Simulation summary

crystal & symmetry & method & calculated E$_{g}$^dir [eV] \\
\hline
LiVS$_{2}$ & P31m, trigonal & DFT-HSE06 & 1.56 \\